Simulation summary

1. Cs2ThI4Br2 (C2/m): r²SCAN+rVV10 nearest-neighbour bond length d(Th–Br) 2.80 Å, nearest-neighbour bond length d(Th–I) 3.08 Å, nearest-neighbour bond length d(Cs–Br) 3.70 Å
2. MnCr2GeS6 (R3): r²SCAN nearest-neighbour bond length d(Cr–S) 2.37 Å, nearest-neighbour bond length d(Ge–S) 2.39 Å, nearest-neighbour bond length d(Mn–S) 2.46 Å
3. MgRh2Al2 (P4/mbm): r²SCAN nearest-neighbour bond length d(Rh–Al) 2.52 Å, nearest-neighbour bond length d(Mg–Al) 2.80 Å
4. CaY2F8 (calcium yttrium fluoride) (Fmm2): r²SCAN nearest-neighbour bond length d(Ca–F) 2.17 Å, nearest-neighbour bond length d(Y–F) 2.24 Å
5. C13H14ClN3O3 (P-1): r²SCAN+rVV10 nearest-neighbour bond length d(H–O) 0.97 Å, nearest-neighbour bond length d(H–N) 1.03 Å, nearest-neighbour bond length d(C–H) 1.08 Å, nearest-neighbour bond length d(C–O) 1.23 Å, nearest-neighbour bond length d(C–N) 1.29 Å, shortest C–C bond length 1.38 Å
6. YBiCr2O8 (yttrium bismuth chromium oxide) (F222): r²SCAN+U nearest-neighbour bond length d(Cr–O) 1.70 Å, nearest-neighbour bond length d(Y–O) 2.34 Å, nearest-neighbour bond length d(Bi–O) 2.37 Å
7. MgNiGe (magnesium nickel germanide) (I4/mmm): r²SCAN nearest-neighbour bond length d(Ni–Ge) 2.43 Å, nearest-neighbour bond length d(Mg–Ni) 2.70 Å
8. Ti3Ni4Zn2 (P-3m1): r²SCAN nearest-neighbour bond length d(Ti–Ni) 2.46 Å, nearest-neighbour bond length d(Ni–Zn) 2.47 Å
9. intermetallic NbCoGa (P63/mmc): r²SCAN nearest-neighbour bond length d(Co–Ga) 2.44 Å, shortest Nb–Nb bond length 2.75 Å
10. intermetallic V3Mo2Pd (P4/mmm): r²SCAN nearest-neighbour bond length d(V–Mo) 2.59 Å, nearest-neighbour bond length d(V–Pd) 2.71 Å
11. ScRuSbO6 (P42nm): r²SCAN nearest-neighbour bond length d(Ru–O) 1.97 Å, nearest-neighbour bond length d(Sb–O) 1.98 Å, nearest-neighbour bond length d(Sc–O) 2.05 Å
12. Ca2BiFeO6 (calcium bismuth iron oxide) (C2/m): r²SCAN+U nearest-neighbour bond length d(Fe–O) 2.00 Å, nearest-neighbour bond length d(Bi–O) 2.09 Å, nearest-neighbour bond length d(Ca–O) 2.32 Å